r²SCAN run on OsBaH9 in P63/mmc finished: reflectance (450 nm) = 21 %, reflectance (550 nm) = 21 %, reflectance (633 nm) = 24 %, reflectance (650 nm) = 26 %
r²SCAN run on FeSmSi in P4/nmm finished: reflectance (450 nm) = 42 %, reflectance (550 nm) = 43 %, reflectance (633 nm) = 48 %, reflectance (650 nm) = 48 %
r²SCAN run on Sn2Ir in Fm-3m finished: reflectance (450 nm) = 39 %, reflectance (550 nm) = 45 %, reflectance (633 nm) = 49 %, reflectance (650 nm) = 51 %
r²SCAN run on Ga8PtPd2 in C2/m finished: reflectance (450 nm) = 63 %, reflectance (550 nm) = 65 %, reflectance (633 nm) = 68 %, reflectance (650 nm) = 68 %
r²SCAN run on Cu4RhY in Cmmm finished: reflectance (450 nm) = 62 %, reflectance (550 nm) = 69 %, reflectance (633 nm) = 68 %, reflectance (650 nm) = 68 %
r²SCAN run on Rh3MgSr4O12 in Im-3m finished: reflectance (450 nm) = 23 %, reflectance (550 nm) = 33 %, reflectance (633 nm) = 31 %, reflectance (650 nm) = 33 %
r²SCAN run on Ga2Zn5 in Ibam finished: reflectance (450 nm) = 84 %, reflectance (550 nm) = 84 %, reflectance (633 nm) = 85 %, reflectance (650 nm) = 85 %
r²SCAN run on Ga4AgIr3La2 in P-4m2 finished: reflectance (450 nm) = 53 %, reflectance (550 nm) = 56 %, reflectance (633 nm) = 52 %, reflectance (650 nm) = 53 %
r²SCAN run on ScZr in Pnma finished: reflectance (450 nm) = 60 %, reflectance (550 nm) = 55 %, reflectance (633 nm) = 56 %, reflectance (650 nm) = 56 %
r²SCAN run on NbBiSe in C2/m finished: reflectance (450 nm) = 48 %, reflectance (550 nm) = 47 %, reflectance (633 nm) = 46 %, reflectance (650 nm) = 46 %
r²SCAN run on AlGaPt4Y2 in P-3m1 finished: reflectance (450 nm) = 45 %, reflectance (550 nm) = 48 %, reflectance (633 nm) = 56 %, reflectance (650 nm) = 58 %
r²SCAN run on RhMnGe in P-62m finished: reflectance (450 nm) = 50 %, reflectance (550 nm) = 47 %, reflectance (633 nm) = 47 %, reflectance (650 nm) = 48 %
r²SCAN run on Mg3PdZn2 in Cmmm finished: reflectance (450 nm) = 80 %, reflectance (550 nm) = 82 %, reflectance (633 nm) = 82 %, reflectance (650 nm) = 82 %
r²SCAN run on AgFeZr2 in P4/mmm finished: reflectance (450 nm) = 47 %, reflectance (550 nm) = 51 %, reflectance (633 nm) = 51 %, reflectance (650 nm) = 50 %
r²SCAN run on OsScB2 in Pnma finished: reflectance (450 nm) = 46 %, reflectance (550 nm) = 48 %, reflectance (633 nm) = 53 %, reflectance (650 nm) = 53 %
r²SCAN run on In3Au2Ba8 in Cmmm finished: reflectance (450 nm) = 49 %, reflectance (550 nm) = 52 %, reflectance (633 nm) = 53 %, reflectance (650 nm) = 53 %
r²SCAN run on Ni2ScGe2Si in I4/mmm finished: reflectance (450 nm) = 49 %, reflectance (550 nm) = 52 %, reflectance (633 nm) = 50 %, reflectance (650 nm) = 50 %
r²SCAN run on Sn3InIr4Sr2 in P-4m2 finished: reflectance (450 nm) = 50 %, reflectance (550 nm) = 56 %, reflectance (633 nm) = 56 %, reflectance (650 nm) = 57 %
r²SCAN run on PdCo3 in P63/mmc finished: reflectance (450 nm) = 68 %, reflectance (550 nm) = 70 %, reflectance (633 nm) = 70 %, reflectance (650 nm) = 69 %
r²SCAN run on TlSm in Pm-3m finished: reflectance (450 nm) = 61 %, reflectance (550 nm) = 63 %, reflectance (633 nm) = 63 %, reflectance (650 nm) = 62 %
r²SCAN run on GaNbTa6 in Pm-3 finished: reflectance (450 nm) = 56 %, reflectance (550 nm) = 61 %, reflectance (633 nm) = 62 %, reflectance (650 nm) = 63 %
r²SCAN run on Mo3Ta3B4 in Amm2 finished: reflectance (450 nm) = 54 %, reflectance (550 nm) = 51 %, reflectance (633 nm) = 53 %, reflectance (650 nm) = 54 %
r²SCAN run on AlLa6Si2 in Immm finished: reflectance (450 nm) = 55 %, reflectance (550 nm) = 57 %, reflectance (633 nm) = 57 %, reflectance (650 nm) = 57 %
r²SCAN run on Ga2Au2ZrHf in P-6m2 finished: reflectance (450 nm) = 52 %, reflectance (550 nm) = 54 %, reflectance (633 nm) = 54 %, reflectance (650 nm) = 53 %